Crystal	Space group	System	Functional	Eu Mössbauer shift δ (w.r.t. EuF3) [mm/s]	Eu quadrupole coupling constant [mm/s]	Vzz at the Eu nucleus [×10²¹ V/m²]	ηQ(Eu)
EuMn2O3	P-3m1	151Eu Mössbauer spectrum	r2SCAN	-7.5	-20.61	-16.4	0.00
orthorhombic CrEuH5	Pnma, orthorhombic	Eu-151 Mossbauer data	r2SCAN	-10.3	5.41	4.31	0.18